Computed values

Cu6InGe (Pmm2) | r²SCAN | number of electrons in occupied 3d states per Cu atom 9.8 | mean energy of the filled copper 3d states measured from the Fermi level -3.29 eV | number of electrons in occupied 5s states per In atom 1.3 | mean energy of the filled indium 5s states measured from the Fermi level -6.64 eV | number of electrons in occupied 5p states per In atom 2.9 | mean energy of the filled indium 5p states measured from the Fermi level -3.75 eV